Compound; Space group; Method; Result
intermetallic ScTaCo; P4/nbm, No. 125; MACE-MPA-0 (machine-learned potential); unit-cell volume (24 atoms) 400.5 Å³
aluminum gallium nitride (Al2GaN3); P-3m1, No. 164; GGA-PBEsol; unit-cell volume (Z = 1) 51.95 Å³
tetragonal TlInSe2; I4/mcm, No. 140; GGA-PBE; volume of the unit cell (Z = 4) 478.7 Å³
Li2PtCu; Fm-3m; r²SCAN; "unit-cell volume 195.0 Å³; number of formula units Z 4; volume per atom 12.19 Å³"